DFT results

monoclinic BBaLaS4 (P21/m, #11), at 300 K
functional: r²SCAN
phonon thermal conductivity in the a direction inside one 100 nm grain: 0.62 W m-1 K-1
lattice thermal conductivity along the b axis within a single 100 nm grain: 0.89 W m-1 K-1
lattice contribution to the thermal conductivity along c within one grain of size 100 nm: 0.81 W m-1 K-1

monoclinic BaCrFSe2 (P21/m, #11), at 600 K
functional: r²SCAN
phonon thermal conductivity in the a direction inside one 100 nm grain: 0.83 W m-1 K-1
lattice thermal conductivity along the b axis within a single 100 nm grain: 1.7 W m-1 K-1
lattice contribution to the thermal conductivity along c within one grain of size 100 nm: 0.60 W m-1 K-1

rhombohedral B2O6SiSr (R-3, #148), at 600 K
functional: r²SCAN
phonon thermal conductivity in the a direction inside one 100 nm grain: 6.0 W m-1 K-1
lattice thermal conductivity along the b axis within a single 100 nm grain: 6.0 W m-1 K-1
lattice contribution to the thermal conductivity along c within one grain of size 100 nm: 2.1 W m-1 K-1

α-AgCuO4P, at 300 K
functional: r²SCAN
phonon thermal conductivity in the a direction inside one 100 nm grain: 0.96 W m-1 K-1
lattice thermal conductivity along the b axis within a single 100 nm grain: 1.3 W m-1 K-1
lattice contribution to the thermal conductivity along c within one grain of size 100 nm: 1.1 W m-1 K-1

Pr2Mn2O3Se2 (I4/mmm), at 300 K
functional: r²SCAN
phonon thermal conductivity in the a direction inside one 100 nm grain: 2.6 W m-1 K-1
lattice thermal conductivity along the b axis within a single 100 nm grain: 2.6 W m-1 K-1
lattice contribution to the thermal conductivity along c within one grain of size 100 nm: 0.56 W m-1 K-1

stibivanite-2M (O5Sb2V), at 300 K
functional: r2SCAN+U
phonon thermal conductivity in the a direction inside one 100 nm grain: 1.8 W m-1 K-1
lattice thermal conductivity along the b axis within a single 100 nm grain: 0.76 W m-1 K-1
lattice contribution to the thermal conductivity along c within one grain of size 100 nm: 4.0 W m-1 K-1

Ca2Zn2As3 (C2/m), at 300 K
functional: r²SCAN
phonon thermal conductivity in the a direction inside one 100 nm grain: 1.3 W m-1 K-1
lattice thermal conductivity along the b axis within a single 100 nm grain: 2.4 W m-1 K-1
lattice contribution to the thermal conductivity along c within one grain of size 100 nm: 1.5 W m-1 K-1

Dy2OS2 (P21/c), at 600 K
functional: r²SCAN
phonon thermal conductivity in the a direction inside one 100 nm grain: 1.4 W m-1 K-1
lattice thermal conductivity along the b axis within a single 100 nm grain: 1.8 W m-1 K-1
lattice contribution to the thermal conductivity along c within one grain of size 100 nm: 1.6 W m-1 K-1

triclinic CrMgO8P2Sr (P-1, #2), at 300 K
functional: r2SCAN+U
lattice thermal conductivity along the b axis within a single 100 nm grain: 1.8 W m-1 K-1

rhombohedral strontium iron palladium oxide Sr2FePdO6 (R-3, #148), at 300 K
functional: r2SCAN+U
remark: These force constants put the top of the spectrum at 605 cm⁻¹, where frozen waves give 657, so the fit is doubtful; metallic, and in good metals electrons carry most of the heat; the lattice part leaves out scattering by electrons, so may be too high
phonon thermal conductivity in the a direction inside one 100 nm grain: 1.5 W m-1 K-1
lattice thermal conductivity along the b axis within a single 100 nm grain: 1.5 W m-1 K-1
lattice contribution to the thermal conductivity along c within one grain of size 100 nm: 1.6 W m-1 K-1

tetragonal bismuth aluminum sulfide BiAl2S4 (P4/nnc, #126), at 600 K
functional: r²SCAN
phonon thermal conductivity in the a direction inside one 100 nm grain: 1.3 W m-1 K-1
lattice thermal conductivity along the b axis within a single 100 nm grain: 1.3 W m-1 K-1
lattice contribution to the thermal conductivity along c within one grain of size 100 nm: 3.2 W m-1 K-1

MnCrO4 (Cmcm), at 600 K
functional: r2SCAN+U
phonon thermal conductivity in the a direction inside one 100 nm grain: 3.5 W m-1 K-1
lattice thermal conductivity along the b axis within a single 100 nm grain: 2.2 W m-1 K-1
lattice contribution to the thermal conductivity along c within one grain of size 100 nm: 2.5 W m-1 K-1

tetragonal Ba2F2S2Zn (P-4m2, #115), at 300 K
functional: r²SCAN
phonon thermal conductivity in the a direction inside one 100 nm grain: 3.0 W m-1 K-1
lattice thermal conductivity along the b axis within a single 100 nm grain: 3.0 W m-1 K-1
lattice contribution to the thermal conductivity along c within one grain of size 100 nm: 1.5 W m-1 K-1

monoclinic copper indium tungsten oxide CuInW2O8 (C2/c, #15), at 300 K
functional: r²SCAN
phonon thermal conductivity in the a direction inside one 100 nm grain: 2.2 W m-1 K-1
lattice thermal conductivity along the b axis within a single 100 nm grain: 1.8 W m-1 K-1
lattice contribution to the thermal conductivity along c within one grain of size 100 nm: 3.9 W m-1 K-1

FePt2O6 (P-31m), at 600 K
functional: r²SCAN
remark: metallic, and in good metals electrons carry most of the heat; the lattice part leaves out scattering by electrons, so may be too high
phonon thermal conductivity in the a direction inside one 100 nm grain: 4.6 W m-1 K-1
lattice thermal conductivity along the b axis within a single 100 nm grain: 4.6 W m-1 K-1
lattice contribution to the thermal conductivity along c within one grain of size 100 nm: 2.6 W m-1 K-1

Ga3AsSe3 (Cm), at 600 K
functional: r2SCAN+rVV10
phonon thermal conductivity in the a direction inside one 100 nm grain: 2.0 W m-1 K-1
lattice thermal conductivity along the b axis within a single 100 nm grain: 4.0 W m-1 K-1
lattice contribution to the thermal conductivity along c within one grain of size 100 nm: 1.9 W m-1 K-1